{"formula": "VMo2O6", "sg": "P4_2/mnm", "xc": "r2SCAN+U+rVV10", "total spin moment [μB/formula unit]": 5.00}
{"formula": "Ti3Ge", "sg": "Pm-3n", "xc": "PBE", "total spin moment [μB/formula unit]": 0.00}